At the r²SCAN level, Zr2WPt [P4/mmm] shows a reflectivity at 450 nm of 61 %, a reflectivity at 550 nm of 60 %, a reflectivity at 633 nm of 57 % and a reflectivity at 650 nm of 57 %.
According to r²SCAN, SrAu3Ga3 [Pmmn, #59] has a reflectivity at 450 nm of 56 %, a reflectivity at 550 nm of 59 %, a reflectivity at 633 nm of 68 % and a reflectivity at 650 nm of 69 %.
According to r²SCAN, Sr3Pd3Sn [Cmcm, #63] has a reflectivity at 450 nm of 45 %, a reflectivity at 550 nm of 48 %, a reflectivity at 633 nm of 54 % and a reflectivity at 650 nm of 56 %.
According to r²SCAN, DyRu3B2 [P6/mmm] has a reflectivity at 450 nm of 44 %, a reflectivity at 550 nm of 44 %, a reflectivity at 633 nm of 60 % and a reflectivity at 650 nm of 63 %.
According to r²SCAN, Ca3Pd7Ge4 [C2/m] has a reflectivity at 450 nm of 50 %, a reflectivity at 550 nm of 54 %, a reflectivity at 633 nm of 57 % and a reflectivity at 650 nm of 58 %.
At the r²SCAN level, SrPdSn [C2/m, #12] shows a reflectivity at 450 nm of 41 %, a reflectivity at 550 nm of 51 %, a reflectivity at 633 nm of 57 % and a reflectivity at 650 nm of 58 %.
At the r²SCAN level, La2Mg4RhAu [Amm2] shows a reflectivity at 450 nm of 58 %, a reflectivity at 550 nm of 59 %, a reflectivity at 633 nm of 58 % and a reflectivity at 650 nm of 58 %.